r2SCAN run on BaHgGa2Al (space group I-4m2) finished: formation energy = -0.42 eV per atom